Computed values

orthorhombic AlTaZr<sub>2</sub> (Pmmm); DFT (r2SCAN); quadrupole coupling size (Ta): 1367 MHz; highest NQR line (Ta): 284 MHz; field gradient Vzz (Al): -1.13 ×10²¹ V/m²; field gradient's asymmetry (Al): 0.82; quadrupole coupling size (Al): 4.01 MHz; highest NQR line (Al): 1.09 MHz
rhombohedral GaSc<sub>2</sub>N (R-3m); DFT (r2SCAN); calculated band gap: 0.00 eV